DFT results

intermetallic YbGa5 (I4/mmm, No. 139), conduction-band electrons | r²SCAN+SOC (remark: The undoped crystal's own electrons and holes change the coefficient by 10 μV/K or more up to 10²¹ per cm³ at 300 K, up to 10²¹ at 600 K and up to 10²¹ at 900 K, and the second set's often at heavier doping and lower temperature too. Those values hang on the overlap, and on giving electrons and holes the same relaxation time. r2SCAN can close a real gap) | Seebeck coefficient at 900 K and a carrier concentration of 1e+18 cm⁻³: -30 uV/K | Seebeck coefficient at 900 K and a carrier concentration of 1e+19 cm⁻³: -30 uV/K | Seebeck coefficient at 900 K and a carrier concentration of 1e+20 cm⁻³: -29 uV/K | Seebeck coefficient at 900 K and a carrier concentration of 1e+21 cm⁻³: -22 uV/K